Simulation summary

crystal & space group & system & method & remark & formation energy with Fermi level in mid gap [eV] \\
\hline
Y2MoO3(SeO3)3 & P-1 & Mg on Y's site, site 2i at 0.27 0.36 0.49, in the growth that favours it most & r2SCAN with HSE06 band edges & - & 0.95 \\
pyroxene CaZnGe$_2$O$_6$ & - & Li substitutional on Ca (LiCa), in the growth that favours it most & r2SCAN with HSE06 band edges & further charges may be stable & 0.96 \\
monoclinic Hg$_3$TeS$_2$ & Cc & Te vacancy (VTe), in the growth that favours it most & r2SCAN+rVV10 with HSE06 band edges & further charges may be stable & 0.20 \\
HgRh2Se4 & Fd-3m & Hg on Se's site, in the growth that favours it most & r2SCAN with HSE06 band edges & further charges may be stable & 0.95 \\
orthorhombic AgPS & Pnma & O substitutional on S (OS), in the growth that favours it most & r2SCAN with HSE06 band edges & - & 0.76 \\
monoclinic ordered AgAlSe$_{0.5}$S$_{1.5}$ & C2 & Si substitutional on Al (SiAl), in the growth that favours it most & r2SCAN with HSE06 band edges & - & 0.58 \\
tetragonal ZnBeGe$_2$N$_4$ & I-4 & Zn vacancy (VZn), in equilibrium with the phases into which the crystal would decompose & r2SCAN with HSE06 band edges & - & 4.35 \\
X2 phase Y$_2$SiO$_5$ & - & Al substitutional on Si (AlSi), in the growth that favours it most & r2SCAN with HSE06 band edges & - & -0.01 \\
alpha-GeTe & - & Nb substitutional on Ge (NbGe), in the growth that favours it most & r2SCAN+rVV10 with HSE06 band edges & - & 2.03 \\
cubic Mg$_6$GeO$_8$ & Fm-3m & F substitutional on O (FO), site 24e at 0.23 0 0, in the growth that favours it most & r2SCAN with HSE06 band edges & - & 0.46 \\
monoclinic Ge(SO$_3$)$_2$ & P2$_1$/c & Sb substitutional on Ge (SbGe), in the growth that favours it most & r2SCAN with HSE06 band edges & - & 1.43 \\
tetragonal strontium beryllium nitride (SrBe$_2$N$_2$) & I4/mcm & native Sr interstitial (Sr$_{\mathrm{i}}$), in the growth that favours it most & r2SCAN with HSE06 band edges & - & 3.91 \\